Calculated properties

DFT (PBEsol) predicts that cubic HI<sub>3</sub>Li<sub>4</sub> in Pm-3m has an energy of formation of -0.98 eV per atom.
r2SCAN+rVV10 gives KTe3 in Cmcm a density of 4.84 g/cm³, an energy above competing phases of 91 meV/atom, a cohesive energy of 2.56 eV/atom and a states at Fermi level of 0.42 per eV per atom.
DFT (r2SCAN) gives Si: silicon with 1 Ge and 1 Sb added, and 3 Si removed, in charge state −1, structure f18c18 an energy from the start of -1.40 eV.
DFT (r2SCAN) predicts that rhombohedral ordered K<sub>0.4</sub>Na<sub>0.6</sub>VO<sub>2</sub> in R-3m has a density of 4.23 g/cm³ and a cohesive energy of 5.18 eV/atom.